formula, space group, method, calculated monolayer band gap [eV]
BaSn₂O₃, "C2/m, #12", HSE, 2.98
C10H22O4SeSn2, P-1, HSE, 4.97
GaSnSe₃, "Cmc2₁, #36", r2SCAN+rVV10, 0.00